First-principles data

When Y4TiO4Se4 in C2/m is calculated with r2SCAN meta-GGA, the field gradient Vzz (Ti) is -11.9 ×10²¹ V/m², the field gradient's asymmetry (Ti) is 0.11, the quadrupole coupling size (Ti) is 71.0 MHz and the highest NQR line (Ti) is 15.2 MHz. We ran r2SCAN+rVV10 on thallium tungsten chloride (Tl6WCl12) in R-3 and found that its field gradient Vzz (Tl) is 10.2 ×10²¹ V/m², its field gradient's asymmetry (Tl) is 0.53, its field gradient Vzz (W) is 2.02 ×10²¹ V/m² and its field gradient's asymmetry (W) is 0.00. When K4PoSe in P4/mmm is calculated with r2SCAN+rVV10, the field gradient Vzz (Se) is -1.88 ×10²¹ V/m² and the field gradient's asymmetry (Se) is 0.00. When cobalt palladium selenide (Co5PdSe8) in F-43m is calculated with r2SCAN meta-GGA, the field gradient Vzz (Pd) is 0.00 ×10²¹ V/m². When antiperovskite Ti3AlN is calculated with r2SCAN meta-GGA, the field gradient Vzz (Ti) is -9.06 ×10²¹ V/m², the field gradient's asymmetry (Ti) is 0.00, the quadrupole coupling size (Ti) is 54.1 MHz, the highest NQR line (Ti) is 11.6 MHz, the field gradient Vzz (Al) is 0.00 ×10²¹ V/m² and the field gradient Vzz (N) is 0.00 ×10²¹ V/m². When scandium rhodium silicide (Sc2RhSi2) in P4/mbm is calculated with r2SCAN meta-GGA, the field gradient Vzz (Sc) is -1.10 ×10²¹ V/m², the field gradient's asymmetry (Sc) is 0.23, the quadrupole coupling size (Sc) is 5.84 MHz, the highest NQR line (Sc) is 1.25 MHz, the field gradient Vzz (Rh) is -1.54 ×10²¹ V/m² and the field gradient's asymmetry (Rh) is 0.00. When Zr2NbRu5B2 in P4/mbm is calculated with r2SCAN meta-GGA, the field gradient Vzz (Zr) is 4.43 ×10²¹ V/m², the field gradient's asymmetry (Zr) is 0.47, the quadrupole coupling size (Zr) is 18.8 MHz, the highest NQR line (Zr) is 5.43 MHz, the field gradient Vzz (Nb) is -0.96 ×10²¹ V/m² and the field gradient's asymmetry (Nb) is 0.00. We ran r2SCAN meta-GGA on scandium molybdenum boride (ScMoB4) in P6/mmm and found that its field gradient Vzz (Sc) is 2.02 ×10²¹ V/m², its field gradient's asymmetry (Sc) is 0.00, its quadrupole coupling size (Sc) is 10.7 MHz, its highest NQR line (Sc) is 2.30 MHz, its field gradient Vzz (Mo) is -2.09 ×10²¹ V/m² and its field gradient's asymmetry (Mo) is 0.00. We ran r2SCAN+U on CaCrSi2O6 in Pbca and found that its field gradient Vzz (Ca) is 2.47 ×10²¹ V/m², its field gradient's asymmetry (Ca) is 0.45, its quadrupole coupling size (Ca) is 2.44 MHz, its highest NQR line (Ca) is 0.512 MHz, its field gradient Vzz (Cr) is 3.80 ×10²¹ V/m² and its field gradient's asymmetry (Cr) is 0.11. When cesium cerium scandium telluride (Cs3Ce2ScTe6) in C2/m is calculated with r2SCAN+rVV10, the field gradient Vzz (Sc) is 0.23 ×10²¹ V/m², the field gradient's asymmetry (Sc) is 0.50, the quadrupole coupling size (Sc) is 1.25 MHz and the highest NQR line (Sc) is 0.260 MHz. We ran r2SCAN meta-GGA on MnP-type NiSi in Pnma and found that its field gradient Vzz (Ni) is -1.23 ×10²¹ V/m², its field gradient's asymmetry (Ni) is 0.31, its quadrupole coupling size (Ni) is 4.81 MHz, its highest NQR line (Ni) is 2.44 MHz, its field gradient Vzz (Si) is 2.04 ×10²¹ V/m² and its field gradient's asymmetry (Si) is 0.88. When β″-MgAl3 is calculated with r2SCAN meta-GGA, the field gradient Vzz (Mg) is 0.00 ×10²¹ V/m², the field gradient Vzz (Al) is 0.22 ×10²¹ V/m², the field gradient's asymmetry (Al) is 0.00, the quadrupole coupling size (Al) is 0.789 MHz and the highest NQR line (Al) is 0.237 MHz. We ran r2SCAN meta-GGA on the Sc-V-Ni compound ScV2Ni9 in P4/mmm and found that its field gradient Vzz (Sc) is -0.17 ×10²¹ V/m², its field gradient's asymmetry (Sc) is 0.00, its quadrupole coupling size (Sc) is 0.887 MHz, its highest NQR line (Sc) is 0.190 MHz, its field gradient Vzz (V) is 0.51 ×10²¹ V/m² and its field gradient's asymmetry (V) is 0.00. When hafnium iron silicide (HfFe2Si2) in Pbcm is calculated with r2SCAN meta-GGA, the field gradient Vzz (Hf) is 8.70 ×10²¹ V/m², the field gradient's asymmetry (Hf) is 0.29, the quadrupole coupling size (Hf) is 709 MHz and the highest NQR line (Hf) is 151 MHz. When KAgSe in P4/nmm is calculated with r2SCAN+rVV10, the field gradient Vzz (K) is 0.45 ×10²¹ V/m², the field gradient's asymmetry (K) is 0.00, the quadrupole coupling size (K) is 0.649 MHz, the highest NQR line (K) is 0.325 MHz, the field gradient Vzz (Ag) is -0.011 ×10²¹ V/m² and the field gradient's asymmetry (Ag) is 0.00. When yttrium copper aluminum germanide (Y3CuAl3Ge2) in P-62m is calculated with r2SCAN meta-GGA, the field gradient Vzz (Y) is 2.04 ×10²¹ V/m², the field gradient's asymmetry (Y) is 0.16, the field gradient Vzz (Cu) is -1.51 ×10²¹ V/m², the field gradient's asymmetry (Cu) is 0.00, the quadrupole coupling size (Cu) is 8.01 MHz and the highest NQR line (Cu) is 4.01 MHz.